Computed values

r2SCAN meta-GGA gives Hf₁₂Mo₄C₁₅F in R3m, No. 160 (ISPIN = 1) a density of 11.76 g/cm³, a cohesive energy of 7.58 eV/atom and a states at Fermi level of 0.214 per eV per atom.
r2SCAN meta-GGA gives AgCoSe₂ in I4̄2d, No. 122 a density of 5.892 g/cm³, a mean distance to the nearest neighbour of 2.396 Å, a lattice constant a of 5.841 Å, a lattice constant c of 10.73 Å and a mean distance from the Co site to its 4 nearest neighbours of 2.320 Å.
r2SCAN+rVV10 predicts that amorphous Si₀.₃₁Al₀.₂₉B₀.₂₇Zr₀.₁₃O₁.₇₂ (remark: a learned potential made the glass) has a density of 2.791 g/cm³, a Young's modulus of 76.826 GPa, a mean coordination of the cations of 4.115, a mean bond length of 1.718 Å and a formation energy of -2.982 eV/atom.
r2SCAN meta-GGA gives Fe₄AlGe in P3m1, No. 156 a density of 7.28 g/cm³, an energy above competing phases of 100 meV/atom, a cohesive energy of 4.40 eV/atom and a states at Fermi level of 0.84 per eV per atom.
r2SCAN+rVV10 gives CrB-type ScGa a density of 4.83 g/cm³, an energy above competing phases of -31 meV/atom, a cohesive energy of 4.32 eV/atom and a states at Fermi level of 0.65 per eV per atom.
r2SCAN meta-GGA gives Hg₄SSe₂Te in R3m, No. 160 a density of 7.732 g/cm³, a mean distance to the nearest neighbour of 2.654 Å, a lattice constant a of 4.395 Å, a lattice constant c of 43.14 Å and a mean distance from the Hg site to its 4 nearest neighbours of 2.696 Å.
r2SCAN meta-GGA gives TbNiIn in P6̄2m, No. 189 a density of 9.20 g/cm³, an energy above competing phases of 5 meV/atom and a states at Fermi level of 0.93 per eV per atom.
r2SCAN+rVV10 gives NiAl₂S₄ in P3̄m1, No. 164 a density of 2.96 g/cm³, an energy above competing phases of 15 meV/atom and a cohesive energy of 4.56 eV/atom.
GGA-PBEsol predicts that Sr₂PbO₄ in Cmce, No. 64 has a density of 6.598 g/cm³, a mean distance to the nearest neighbour of 2.218 Å, a lattice constant a of 5.908 Å, a lattice constant b of 12.41 Å, a lattice constant c of 6.131 Å and a mean distance from the Pb site to its 6 nearest neighbours of 2.166 Å.
r2SCAN+U gives FeSnF₄ in C2/c, No. 15 a density of 4.85 g/cm³.
r2SCAN+rVV10 predicts that Ga₃O₃N in R3̄m, No. 166 has a density of 6.29 g/cm³, an energy above competing phases of 40 meV/atom and a cohesive energy of 4.87 eV/atom.
r2SCAN meta-GGA gives MoCrP₂ in P6̄m2, No. 187 (ISPIN = 1) a density of 6.55 g/cm³, a cohesive energy of 4.51 eV/atom and a states at Fermi level of 0.476 per eV per atom.